r2SCAN gives orthorhombic Y₂ScSbO₇ in Imma a calculated minimum direct band gap with spin-orbit coupling of 3.85 eV.
r2SCAN predicts that PtRhSbO6 in P-31c has a calculated minimum direct band gap with spin-orbit coupling of 0.84 eV.
r²SCAN+rVV10 gives Ca2CdSb2 in Cmc21 a calculated minimum direct band gap with spin-orbit coupling of 0.68 eV.